Computed values

With r2SCAN meta-GGA, we obtain for Fe2PdCuSb2 (P4mm) a volume per atom of 17 Å³ per atom.